Simulation summary

Formula; Symmetry; Functional; Volume of the conventional unit cell (Z = 4) [Å³]
NbScCa2O6; Fm-3m; hybrid DFT (HSE06); 511.3